Q: What does PET-MAD-S 1.6 (machine-learned potential) give for Pd5Ag2CuAuSn3 [Cm, #8]?
A: The cell volume V (24 atoms) is 404.4 Å³ and the volume per atom is 16.85 Å³.

Q: What does PET-OMat-S (machine-learned potential) give for LiZnAs [P63mc]?
A: The cell volume V (6 atoms) is 102.5 Å³.

Task: estimate the SevenNet-l3i5 (machine-learned potential) result for Ga3AlN3As [P3m1, #156] (remark: doubtful: it relaxed to a cell whose proportions differ from the given one's by over 8%).
Answer: cell volume V (8 atoms) 106.9 Å³

Task: estimate the HSE06 hybrid DFT result for Cr2HfTaC2N2 [C2/m, #12].
Answer: cell volume V (32 atoms) 329.9 Å³ and volume per atom 10.31 Å³

Q: What does r2SCAN meta-GGA give for NiRh3Zn4 [P4/mmm, #123]?
A: The cell volume V is 103.4 Å³ and the number of atoms in the cell is 8.

Task: estimate the DFT (PBEsol) result for Sn4GeSi3 [Pmm2].
Answer: cell volume V (8 atoms) 217.7 Å³

Task: estimate the r²SCAN+D4 result for Ga4P3HS [Pmn21, #31].
Answer: cell volume V 365.6 Å³, number of atoms in the cell 18 and volume per atom 20.31 Å³

Task: estimate the HSE06 hybrid DFT result for Cs2LiAgBr4 [P4mm, #99].
Answer: cell volume V (8 atoms) 284.9 Å³

Task: estimate the r2SCAN meta-GGA result for Ni2CuPb [Fm-3m].
Answer: cell volume V 219.6 Å³ and number of atoms in the cell 16

Task: estimate the PBE+U result for Cs2RbFe3F9 [R-3m].
Answer: cell volume V (hexagonal axes, Z = 3) 790.2 Å³

Task: estimate the SevenNet-l3i5 (machine-learned potential) result for ordered Si0.5Sn0.5 [P63mc, #186].
Answer: cell volume V 112.9 Å³, number of atoms in the cell 4 and volume per atom 28.22 Å³

Task: estimate the DFT (PBEsol) result for ordered LuGa0.5Al0.5O3 [C2/m, #12].
Answer: cell volume V 215.9 Å³ and number of atoms in the cell 20

Task: estimate the DFT (PBE) result for MgCdZn3S5 [R3m, #160].
Answer: cell volume V (hexagonal axes) 657.5 Å³, number of formula units Z 3 and volume per atom 21.92 Å³

Task: estimate the vdW-DF2 result for ilmenite-type cobalt metatitanate.
Answer: cell volume V (hexagonal axes, Z = 6) 329.7 Å³ and volume per atom 10.99 Å³

Q: What does r2SCAN meta-GGA give for Cu2CdSiSe3Te [Cm]?
A: The cell volume V is 379.7 Å³ and the number of formula units Z is 2.

Task: estimate the r2SCAN meta-GGA result for Sc2Se3 [R-3].
Answer: cell volume V (hexagonal axes) 742.6 Å³ and number of atoms in the cell 30

Q: What does r2SCAN meta-GGA give for Rh2In5 [C2/m, #12]?
A: The cell volume V (14 atoms) is 284.9 Å³ and the volume per atom is 20.35 Å³.

Q: What does r2SCAN meta-GGA give for Cs2ZnF4 [I4/mmm]?
A: The cell volume V is 263.9 Å³, the number of atoms in the cell is 14 and the volume per atom is 18.85 Å³.

Q: What does EAM (force field) give for FeAu7 [Fm-3m, #225] (remark: not the ground state)?
A: The cell volume V (Z = 4) is 518.7 Å³.

Q: What does DFT (PBEsol) give for Mn2FeIr2CoAl2 [P-4m2, #115]?
A: The cell volume V (8 atoms) is 98.91 Å³.

Task: estimate the DFT (PBEsol) result for Hf3Mo2WC3N3 [P31m, #157].
Answer: cell volume V (Z = 1) 131.5 Å³ and volume per atom 10.96 Å³

Q: What does B3LYP give for MgBeSn2P4 [I-4, #82]?
A: The cell volume V (Z = 2) is 367.7 Å³ and the volume per atom is 22.98 Å³.

Task: estimate the r²SCAN+U result for Ni2AlTaO6 [R3, #146].
Answer: cell volume V (hexagonal axes) 303.0 Å³, number of formula units Z 3 and volume per atom 10.10 Å³

Task: estimate the PET-OMAD-S (machine-learned potential) result for In3GaP4 [P-43m].
Answer: cell volume V 192.1 Å³ and number of formula units Z 1